Calculated properties

According to DFT (r2SCAN), In2PdRh3La2 in P3m1 has a reflectance (450 nm) of 52 %, a reflectance (550 nm) of 53 %, a reflectance (633 nm) of 52 % and a reflectance (650 nm) of 52 %.

According to DFT (r2SCAN), Fe2Cr in I4/mmm has a reflectance (450 nm) of 55 %, a reflectance (550 nm) of 53 %, a reflectance (633 nm) of 52 % and a reflectance (650 nm) of 52 %.

According to DFT (r2SCAN), CuPt6Mg5 in Immm has a reflectance (450 nm) of 55 %, a reflectance (550 nm) of 60 %, a reflectance (633 nm) of 62 % and a reflectance (650 nm) of 62 %.

According to DFT (r2SCAN), PdLa5 in Cmmm has a reflectance (450 nm) of 63 %, a reflectance (550 nm) of 69 %, a reflectance (633 nm) of 68 % and a reflectance (650 nm) of 68 %.

At the DFT (r2SCAN) level, GaInSc6 in P4/mmm shows a reflectance (450 nm) of 36 %, a reflectance (550 nm) of 54 %, a reflectance (633 nm) of 60 % and a reflectance (650 nm) of 60 %.

At the DFT (r2SCAN) level, Ga4CuRu3 in Pmmm shows a reflectance (450 nm) of 44 %, a reflectance (550 nm) of 51 %, a reflectance (633 nm) of 49 % and a reflectance (650 nm) of 48 %.

According to DFT (r2SCAN), TiTa2Ru3 in P4/mmm has a reflectance (450 nm) of 58 %, a reflectance (550 nm) of 52 %, a reflectance (633 nm) of 49 % and a reflectance (650 nm) of 49 %.

According to DFT (r2SCAN), MnZr3Sc3Te2 in P-62m has a reflectance (450 nm) of 44 %, a reflectance (550 nm) of 47 %, a reflectance (633 nm) of 50 % and a reflectance (650 nm) of 50 %.

At the DFT (r2SCAN) level, GaZnMg in C2/m shows a reflectance (450 nm) of 77 %, a reflectance (550 nm) of 73 %, a reflectance (633 nm) of 70 % and a reflectance (650 nm) of 69 %.

At the DFT (r2SCAN) level, BiZnAu2 in P2_1/m shows a reflectance (450 nm) of 64 %, a reflectance (550 nm) of 69 %, a reflectance (633 nm) of 68 % and a reflectance (650 nm) of 68 %.

At the DFT (r2SCAN) level, AuPtFe2 in P4/mmm shows a reflectance (450 nm) of 52 %, a reflectance (550 nm) of 60 %, a reflectance (633 nm) of 64 % and a reflectance (650 nm) of 64 %.

At the DFT (r2SCAN) level, ZnPt8Pd2 in C2/m shows a reflectance (450 nm) of 68 %, a reflectance (550 nm) of 73 %, a reflectance (633 nm) of 75 % and a reflectance (650 nm) of 75 %.

At the DFT (r2SCAN) level, Sn2Al2KRb in P4mm shows a reflectance (450 nm) of 45 %, a reflectance (550 nm) of 55 %, a reflectance (633 nm) of 48 % and a reflectance (650 nm) of 46 %.

According to DFT (r2SCAN), Pt2Rh4Y2B in I4/mmm has a reflectance (450 nm) of 55 %, a reflectance (550 nm) of 56 %, a reflectance (633 nm) of 51 % and a reflectance (650 nm) of 50 %.

According to DFT (r2SCAN), Ca3Mg2In2 in Immm has a reflectance (450 nm) of 52 %, a reflectance (550 nm) of 69 %, a reflectance (633 nm) of 69 % and a reflectance (650 nm) of 68 %.

According to DFT (r2SCAN), CaLaPdZn in F-43m has a reflectance (450 nm) of 41 %, a reflectance (550 nm) of 52 %, a reflectance (633 nm) of 40 % and a reflectance (650 nm) of 37 %.

At the DFT (r2SCAN) level, Cr3Si-type OsNb3 shows a reflectance (450 nm) of 64 %, a reflectance (550 nm) of 64 %, a reflectance (633 nm) of 62 % and a reflectance (650 nm) of 62 %.

At the DFT (r2SCAN) level, InZr3N in R-3c shows a reflectance (450 nm) of 52 %, a reflectance (550 nm) of 51 %, a reflectance (633 nm) of 45 % and a reflectance (650 nm) of 46 %.

At the DFT (r2SCAN) level, Cu4La3Sb4O2 in I4/mmm shows a reflectance (450 nm) of 46 %, a reflectance (550 nm) of 47 %, a reflectance (633 nm) of 50 % and a reflectance (650 nm) of 49 %.

According to DFT (r2SCAN), AgRhCa3 in Fmmm has a reflectance (450 nm) of 50 %, a reflectance (550 nm) of 56 %, a reflectance (633 nm) of 59 % and a reflectance (650 nm) of 60 %.

At the DFT (r2SCAN) level, La2FeGa6 in Fm-3m shows a reflectance (450 nm) of 59 %, a reflectance (550 nm) of 57 %, a reflectance (633 nm) of 58 % and a reflectance (650 nm) of 58 %.

According to DFT (r2SCAN), ScMg3Zn4 in I4/mmm has a reflectance (450 nm) of 61 %, a reflectance (550 nm) of 67 %, a reflectance (633 nm) of 71 % and a reflectance (650 nm) of 71 %.

According to DFT (r2SCAN), Ga9MgSc2 in P4/mmm has a reflectance (450 nm) of 76 %, a reflectance (550 nm) of 76 %, a reflectance (633 nm) of 75 % and a reflectance (650 nm) of 75 %.

At the DFT (r2SCAN) level, Zn17Mg2 in R-3m shows a reflectance (450 nm) of 80 %, a reflectance (550 nm) of 79 %, a reflectance (633 nm) of 78 % and a reflectance (650 nm) of 78 %.

At the DFT (r2SCAN) level, Sc3Zn3C in Fd-3m shows a reflectance (450 nm) of 45 %, a reflectance (550 nm) of 45 %, a reflectance (633 nm) of 56 % and a reflectance (650 nm) of 57 %.

At the DFT (r2SCAN) level, RhRuYbGe2 in I-4m2 shows a reflectance (450 nm) of 45 %, a reflectance (550 nm) of 47 %, a reflectance (633 nm) of 49 % and a reflectance (650 nm) of 49 %.

According to DFT (r2SCAN), PtHf2N in Cmcm has a reflectance (450 nm) of 50 %, a reflectance (550 nm) of 47 %, a reflectance (633 nm) of 52 % and a reflectance (650 nm) of 52 %.

According to DFT (r2SCAN), GaCdLi3 in P2_1/m has a reflectance (450 nm) of 47 %, a reflectance (550 nm) of 50 %, a reflectance (633 nm) of 54 % and a reflectance (650 nm) of 54 %.

According to DFT (r2SCAN), In2Ni6C in Fm-3m has a reflectance (450 nm) of 37 %, a reflectance (550 nm) of 48 %, a reflectance (633 nm) of 51 % and a reflectance (650 nm) of 53 %.

According to DFT (r2SCAN), RhCuGa6 in Cmmm has a reflectance (450 nm) of 60 %, a reflectance (550 nm) of 58 %, a reflectance (633 nm) of 66 % and a reflectance (650 nm) of 67 %.

At the DFT (r2SCAN) level, PdRuLaSi2 in I-4m2 shows a reflectance (450 nm) of 42 %, a reflectance (550 nm) of 48 %, a reflectance (633 nm) of 54 % and a reflectance (650 nm) of 54 %.

At the DFT (r2SCAN) level, MgScLaGe2 in I-4m2 shows a reflectance (450 nm) of 47 %, a reflectance (550 nm) of 46 %, a reflectance (633 nm) of 51 % and a reflectance (650 nm) of 52 %.